Compound  Symmetry  Case  Method  Result
Sr<sub>2</sub>ZnBiAs  P2<sub>1</sub>/m, monoclinic  -  r2SCAN+rVV10  Sr root mean square displacement (1D RMSD) at 0 K 0.048 Å; Zn root mean square displacement (1D RMSD) at 0 K 0.051 Å; Bi root mean square displacement (1D RMSD) at 0 K 0.038 Å; As root mean square displacement (1D RMSD) at 0 K 0.045 Å
BaZnTe2O7  Ama2, #40  temperature: 600 K  r2SCAN  lattice thermal conductivity along the a axis 2.6 W m-1 K-1; lattice thermal conductivity along the b axis 1.0 W m-1 K-1; LTC along the c-axis 1.9 W m-1 K-1